Calculated properties

[hybrid DFT (HSE06)] AgBa2FO2 [R-3m]: volume of the conventional unit cell (hexagonal axes) = 411.2 Å³, number of atoms in the cell = 18, volume per atom = 22.84 Å³
[rev-vdW-DF2] NbWV2S5Te3 [Pm]: unit cell volume (12 atoms) = 252.2 Å³
[optPBE-vdW] AgAlTe2 [I-42d]: unit cell volume = 508.8 Å³, number of formula units Z = 4
[DFT (r2SCAN)] ZrTaIr2 [Pmma]: conventional cell volume = 135.8 Å³, number of atoms in the cell = 8, volume per atom = 16.98 Å³
[r2SCAN+rVV10] Ba5OP2 [Pnma]: volume of the unit cell = 1194 Å³, number of atoms in the cell = 32
[DFT (r2SCAN)] Ag4Ti7 [I4/mmm]: unit-cell volume (22 atoms) = 376.2 Å³
[Stillinger-Weber (force field)] CdSeTe2Zn2 [C222] (remark: doubtful: it relaxed to a cell whose proportions differ from the given one's by over 8%): unit cell volume = 313.7 Å³, number of atoms in the cell = 12, volume per atom = 26.14 Å³
[r2SCAN+rVV10] AuCCs3N2 [Pmmm]: volume of the unit cell (7 atoms) = 209.4 Å³, volume per atom = 29.92 Å³
[r2SCAN+rVV10] Bi2Fr2RaSr [P-4m2]: cell volume V (Z = 1) = 323.2 Å³, volume per atom = 53.87 Å³
[DFT (r2SCAN)] Sm4SnS2 [Cmcm]: conventional cell volume (Z = 4) = 748.2 Å³
[PBE+D3(BJ)] CuO2Sn [P4mm]: volume of the unit cell (4 atoms) = 60.21 Å³
[DFT (LDA)] C2Y [P6/mmm]: cell volume (3 atoms) = 28.12 Å³
[TPSS] D023 Al3Hf: unit cell volume (16 atoms) = 270.2 Å³, volume per atom = 16.89 Å³
[r2SCAN+rVV10] AuCNO [Pm]: unit cell volume = 111.7 Å³, number of formula units Z = 2
[HSE06+D3] Cd5S4Se [R3m]: unit cell volume (hexagonal axes) = 753.6 Å³, number of atoms in the cell = 30, volume per atom = 25.12 Å³
[r2SCAN+rVV10] Cs2S5Ti [P2_1]: unit cell volume (16 atoms) = 495.5 Å³, volume per atom = 30.97 Å³
[hybrid DFT (HSE06)] GaKSe4Zn2 [I-4]: cell volume = 432.9 Å³, number of formula units Z = 2
[DFT (r2SCAN)] sodalite-type Al6O16Sr4W [I-43m]: unit-cell volume (54 atoms) = 866.2 Å³, volume per atom = 16.04 Å³
[DFT (r2SCAN)] CuFKSe [P4/nmm]: conventional cell volume = 173.2 Å³, number of formula units Z = 2
[r2SCAN+SOC] In2SbAl2P5 [I-4m2]: unit cell volume = 490.9 Å³, number of formula units Z = 2
[PET-OMat-S (machine-learned potential)] C3NNb4 [Fmm2]: unit cell volume = 371.1 Å³, number of formula units Z = 4
[r2SCAN+rVV10] Cs2AgBSe4 [Pc]: cell volume = 493.0 Å³, number of atoms in the cell = 16
[PBE+D3] MgZnSe2 [P63mc]: unit cell volume = 194.2 Å³, number of formula units Z = 2, volume per atom = 24.27 Å³
[DFT (r2SCAN)] Ti2W [C2/m]: unit cell volume = 199.2 Å³, number of atoms in the cell = 12